Simulation summary

Rh₂NiMo (Pmmn) / r2SCAN / unit cell volume (Z = 2): 106.2 Å³
GeSiO₄ (P2₁/c) / MACE-MPA-0+D3(BJ) (machine-learned potential) / unit cell volume: 104.6 Å³ / number of formula units Z: 2
Bi₂Pt₂Pd (R3̄m) / SevenNet-0 (machine-learned potential) / unit cell volume (hexagonal axes, 15 atoms): 331.7 Å³ / volume per atom: 22.11 Å³
Al₆Rh₂PtCo₂Ru (Pmm2) / PBEsol / unit cell volume: 152.3 Å³ / number of atoms in the cell: 12